Computed values

Formula; Space group; Theory; Long-wavelength refractive index; ε∞; n at 589 nm; Long-wavelength birefringence; Refractive-index anisotropy at 589 nm; Optical absorption edge at 1 μm⁻¹ (direct transitions only) [eV]
V₄Rh₅As₅; #82; r2SCAN shifted to the HSE06 gap; 4.47; 20.0; 6.12; 0.015; 0.430; 1.63
SrBi₂S₄; #62; r2SCAN+rVV10 shifted to the HSE06 gap; 3.05; 9.29; 3.50; 0.143; 0.235; 2.34